Computed values

TaTi2Zn2 (No. 139)
functional: r2SCAN
number of electrons in occupied 3d states per Ti atom: 3.0
occupied Ti 3d band centre relative to E_F: -1.41 eV
number of electrons in occupied 5d states per Ta atom: 4.1
occupied Ta 5d band centre relative to E_F: -1.75 eV
number of electrons in occupied 3d states per Zn atom: 10
occupied Zn 3d band centre relative to E_F: -7.62 eV

SnTe2 (R-3m)
functional: r2SCAN+rVV10
real part of the dielectric function at 633 nm: -0.01
imaginary part of the dielectric function at 633 nm: 13

AlInO5Sr2 (No. 36)
functional: r2SCAN
second-order elastic constant C11: 240 GPa
second-order elastic constant C12: 65.6 GPa
second-order elastic constant C13: 41.7 GPa
second-order elastic constant C22: 93.0 GPa
second-order elastic constant C23: 68.6 GPa
second-order elastic constant C33: 93.4 GPa

CoPSb (No. 14), positive charge carriers (holes)
functional: HSE06 + SOC
(PF/τ)_max (300 K): 10 ×10¹⁰ W/(m K² s)
(PF/τ)_max (600 K): 32 ×10¹⁰ W/(m K² s)
(PF/τ)_max (900 K): 63 ×10¹⁰ W/(m K² s)

B2BaMgO5 (No. 5)
functional: r2SCAN
number of electrons in occupied 5p states per Ba atom: 5.9
barycentre of the filled part of the Ba 5p band referenced to the valence band edge E_v: -10.16 eV
number of electrons in occupied 2p states per B atom: 1.1
barycentre of the filled part of the B 2p band referenced to the valence band edge E_v: -4.18 eV
number of electrons in occupied 2p states per O atom: 5.1
barycentre of the filled part of the O 2p band referenced to the valence band edge E_v: -2.41 eV

arsenopyrite-type RuSbTe (P21/c)
functional: r2SCAN
remark: without LO-TO splitting
highest phonon wavenumber at q = 0 (without LO–TO splitting): 253 cm^-1

CuGaTa4 (No. 97)
functional: PBEsol
lowest ω_opt(Γ) (< 0 if imaginary): 80.87 cm^-1

TaB2 (0001) on top of Ba3P2O8 (01-15), fit 2
functional: r2SCAN+rVV10
remark: this method failed a lab check: work of separation
work of separation W_sep: 1.22 J/m^2

O56PtSc16Si15 (No. 166)
functional: HSE06
calculated electronic band gap: 5.17 eV

CrF6Y (No. 148), under biaxial strain of -3% in the (0001) plane
functional: r2SCAN
net magnetization: 0.38 Bohr magnetons per atom

Be2MgP2 (No. 164)
functional: r2SCAN
remark: without LO-TO splitting
highest phonon wavenumber at q = 0 (without LO–TO splitting): 529 cm^-1

BaCuIn (No. 62)
functional: r2SCAN
Im ε_inter at ħω = 0.5 eV: 38
Im ε_inter at ħω = 0.75 eV: 43
Im ε_inter at ħω = 1 eV: 35
Im ε_inter at ħω = 1.25 eV: 35
Im ε_inter at ħω = 1.5 eV: 31
Im ε_inter at ħω = 2 eV: 18